Calculated properties

Calculations on Mg4LaAl3 (P4/mmm) with PET-MAD-S 1.6 (machine-learned potential) yield a unit cell volume (Z = 1) of 191.3 Å³ and a volume per atom of 23.91 Å³.
Calculations on Ag1 Bi1 P2 Se6 (R-3) with r2SCAN meta-GGA yield a conventional cell volume (hexagonal axes, 60 atoms) of 1632 Å³ and a volume per atom of 27.20 Å³.
With r2SCAN meta-GGA, we obtain for Co9 Y1 Zr2 (R3m) a unit cell volume (hexagonal axes, 36 atoms) of 494.6 Å³ and a volume per atom of 13.74 Å³.
With N12, we obtain for Pd2 Sc1 Zn3 (P4mm) a unit cell volume (Z = 1) of 91.93 Å³ and a volume per atom of 15.32 Å³.
With r2SCAN meta-GGA, we obtain for NiAlGe (F-43m) a unit cell volume of 174.7 Å³ and a number of formula units Z of 4.
Calculations on Sn2 Zr1 (Fddd) with DFT-LDA yield a cell volume V of 518.6 Å³, a number of atoms in the cell of 24 and a volume per atom of 21.61 Å³.
Calculations on Ru7 Sb6 Th4 (Im-3m) with r2SCAN+rVV10 yield a volume of the unit cell of 692.2 Å³ and a number of atoms in the cell of 34.
With DFT (PBEsol), we obtain for Ti3Ga (Cmcm) a unit cell volume of 250.8 Å³, a number of atoms in the cell of 16 and a volume per atom of 15.67 Å³.
With r2SCAN meta-GGA, we obtain for LiGaO2 (I-42d) a unit cell volume of 172.0 Å³, a number of formula units Z of 4 and a volume per atom of 10.75 Å³.
With r2SCAN meta-GGA, we obtain for F5 O2 Pb2 V1 (P-1) a volume of the conventional unit cell of 288.6 Å³ and a number of atoms in the cell of 20.
Calculations on I2 O6 Ra1 (C2/c) with r2SCAN meta-GGA yield a unit cell volume of 700.9 Å³ and a number of atoms in the cell of 36.
With PBE+U, we obtain for Al4 Eu1 Fe4 Ga4 (I4/mmm) a conventional cell volume of 392.3 Å³ and a number of formula units Z of 2.